formula & symmetry & method & result \\
\hline
orthorhombic Dy₂Ru₂GaSi₃ & #38 & r²SCAN & cell volume (Z = 2) 284.8 Å³; volume per atom 17.80 Å³ \\
Sn3Si5 & R3m & MACE-MPA-0 (machine-learned potential) & unit-cell volume (hexagonal axes) 616.5 Å³; number of formula units Z 3 \\